According to r2SCAN+rVV10, Ir3KB2 (space group P-3c1) has a density of 8.07 g/cm³, a cohesive energy of 5.85 eV/atom and a states at Fermi level of 0.474 per eV per atom.
According to DFT (r2SCAN), V2RhNi8 (space group C2/m) has a lattice constant a of 12.80 Å, a lattice constant b of 3.525 Å, a lattice constant c of 5.603 Å, a density of 9.188 g/cm³, a mean distance to the nearest neighbour of 2.459 Å and a β of the conventional cell of 105.3 °.
According to DFT (r2SCAN), Bi2NaRbO4 (space group C2) has an energy above hull of 40 meV/atom, a cohesive energy of 3.65 eV/atom, a density of 6.06 g/cm³ and a formation energy with spin-orbit coupling of -1.342 eV/atom.
At the DFT (r2SCAN) level, GaAuPdMg (space group F-43m) shows a wavelength (dip in reflectance) of 540 nm and a reflectance (dip in reflectance) of 25 %.
At the DFT (r2SCAN) level, SnNiIr2 (space group P4/mmm) shows an elastic constant C13 of 211.1 GPa, an elastic constant C33 of 319.0 GPa, an elastic constant C44 of 133.0 GPa, a Poisson's ratio (Hill average) of 0.311, a longitudinal speed of sound in a polycrystal of 4.955 km/s and a transverse speed of sound in a polycrystal of 2.595 km/s.
According to DFT (PBEsol), CoNi3Mn2 (space group P2/m) (remark: not the ground state; without LO-TO splitting) has a highest zone-center phonon frequency of 298 cm-1.
According to r2SCAN with HSE06 band edges, nitrogen incorporated on the oxygen sublattice in PdLi2O2 (space group Immm) (under the most favorable growth conditions for the defect) has a formation energy with Fermi level in mid gap of 2.97 eV.
At the r2SCAN+rVV10 level, GaAg3SrSe4 (space group Fdd2) shows a density of 6.32 g/cm³, an energy above competing phases of 37 meV/atom and a cohesive energy of 3.58 eV/atom.
At the r2SCAN+SOC level, SrCaGe (space group Pnma) (remark: The undoped crystal's own electrons and holes change the coefficient by 10 μV/K or more up to 10¹⁸ per cm³ at 600 K and up to 10¹⁹ at 900 K, and the second set's often at heavier doping and lower temperature too. Those values, of which some even have their sign reversed, hang on the gap, and on giving electrons and holes the same relaxation time. r2SCAN usually makes a gap too narrow) shows a undoped conductivity over relaxation time (a, 600 K) of 0.0042 ×10¹⁸ per Ω m s, a undoped conductivity over relaxation time (a, 900 K) of 0.074 ×10¹⁸ per Ω m s, a undoped conductivity over relaxation time (b, 600 K) of 0.012 ×10¹⁸ per Ω m s, a undoped conductivity over relaxation time (b, 900 K) of 0.22 ×10¹⁸ per Ω m s, a undoped conductivity over relaxation time (c, 600 K) of 0.0025 ×10¹⁸ per Ω m s and a undoped conductivity over relaxation time (c, 900 K) of 0.053 ×10¹⁸ per Ω m s.
At the DFT (r2SCAN) level, the (11-20) surface of ZrBa4O6 (space group R-3c) (terminated by 2 Ba over 2 O) shows a surface energy of 0.66 J/m2.
According to DFT (r2SCAN), K3SbN3O9F3 (space group Cmc21) has an electron density of states mass of 14 m_e, an effective density of conduction states at 300 K of 1.4e+21 per cm³, a distance to the next conduction band of 0.00 eV, a hole density of states mass of 32 m_e, an effective density of valence states at 300 K of 4.4e+21 per cm³ and a distance to the next valence band of 0.00 eV.
At the the study of adsorption in HSE06+D4 (starting from r2SCAN's structures) level, the (001) surface of Nb4N5 (space group I4/m) shows an adsorption energy of H by HSE06+D4 of -0.16 eV.
According to DFT-LDA, RuPbTeO6 (space group P312) (P = 5 GPa) has a net magnetic moment of 0.22 μB/atom.
According to DFT (r2SCAN), ScHf2CuAu2Zn3 (space group Amm2) has a states at Fermi level with spin-orbit coupling of 0.57 per eV per atom.
At the DFT (r2SCAN) level, IrZrAs (space group P42/mmc) shows a volume of 19.6 Å³/atom.
At the HSE06+SOC level, holes in orthorhombic magnesium tin nitride shows a Seebeck coefficient at 300 K (doping 1e+18 per cm³) of 529 μV/K, a Seebeck coefficient at 300 K (doping 1e+19 per cm³) of 334 μV/K, a Seebeck coefficient at 300 K (doping 1e+20 per cm³) of 163 μV/K and a Seebeck coefficient at 300 K (doping 1e+21 per cm³) of 85 μV/K.
At the hybrid DFT (HSE06) level, aluminum incorporated on the silicon sublattice in Nd4Na5Si4O16F (space group I-4) (remark: 4f levels left out) shows a transition level above valence band (0/-1) of 1.19 eV and a transition level below conduction band (0/-1) of 5.13 eV.
According to r2SCAN with HSE06 band edges, an Er3Si5 contact on Si(100), with interfacial Mo (remark: this method failed its lab check; 4f levels left out) has an electron barrier of 0.32 eV and a hole barrier of 0.80 eV.
At the r2SCAN+rVV10 level, hexagonal WSe2(0001) covered by rhombohedral RbTmO2(0001) shows a work of separation of 0.292 J/m², a shortest distance across of 3.79 Å and an interface dipole of -2.63 eV.
At the DFT (r2SCAN) level, Zn3CuSc3Si2 (space group P-62m) shows an elastic constant (C11) of 192 GPa, an elastic constant (C12) of 50.6 GPa, an elastic constant (C13) of 71.7 GPa, an elastic constant (C33) of 194 GPa and an elastic constant (C44) of 98.3 GPa.
According to DFT (r2SCAN), CaScNi2Ge2 (space group P-3m1) has an interband ε2 (3 eV) of 11 and an interband ε2 (5 eV) of 8.6.
At the DFT (r2SCAN) level, the (210) surface of Rh5Sc3B2 (space group P4/mbm) (terminated by ScRh2 (out of Sc3Rh3) over Sc) shows a work function of 4.05 eV.
At the DFT (r2SCAN) level, BiAl2Pd8 (space group Cm) shows a states at the Fermi level per eV per atom of its element (Pd 4d) of 0.29, a states at the Fermi level per eV per atom of its element (Al 3p) of 0.41, a states at the Fermi level per eV per atom of its element (Bi 6s) of 0.11 and a states at the Fermi level per eV per atom of its element (Bi 6p) of 0.48.
At the PBEsol+DMFT level, Co6RhRu (space group Pmm2) (under biaxial strain of -2% in the (001) plane) shows a largest lasting moment of a d shell in the paramagnet of 0.726 μB, a largest instantaneous moment of a d shell of 1.612 μB and a mass enhancement of the quasiparticles of 1.926.
At the r2SCAN+rVV10 level, Im-3m Ta(110) on R-3m KPrTe2(10-14) shows a shortest distance across of 2.84 Å and an interface dipole of 1.50 eV.
According to r2SCAN+rVV10, ordered Cs0.5Li0.5Te (space group I-42d) has a volume of 40.4 Å³/atom.
According to hybrid DFT (HSE06), arsenic incorporated on the germanium sublattice in germanium disulfide (GeS2) (space group P42/nmc) has a transition level above valence band (+1/0) of 1.27 eV, a transition level below conduction band (+1/0) of 1.00 eV, a transition level above valence band (0/-1) of 1.40 eV and a transition level below conduction band (0/-1) of 0.87 eV.
According to DFT (r2SCAN), Zr4CuGa3 (space group Pmm2) has a nearest neighbours (Cu–Ga) of 2.49 Å, a nearest neighbours (Ga–Ga) of 2.52 Å, a nearest neighbours (Zr–Cu) of 2.80 Å and a nearest neighbours (Zr–Ga) of 2.80 Å.
At the DFT (r2SCAN) level, Zn3Pd2Mg4 (space group P-3m1) shows a colour CIELAB (L*) of 86, a colour CIELAB (a*) of -3, a colour CIELAB (b*) of -4 and a colour CIELAB (C*) of 6.
According to DFT (r2SCAN), the (10-10) surface of alpha-quartz-type boron phosphate has a surface energy of 1.07 J/m2.
According to DFT (r2SCAN), NiSi on AlGaSb2(110) has an interface energy of 0.94 J/m².
According to MS1, a neutral oxygen vacancy defect (site 1 of 2) in H3CuZnO3Cl (space group P21/m) (36-site supercell, all Δμ = 0 relative to the elemental phases) (remark: doubtful: it includes the strain energy of another functional's geometry) has a formation energy of 3.15 eV.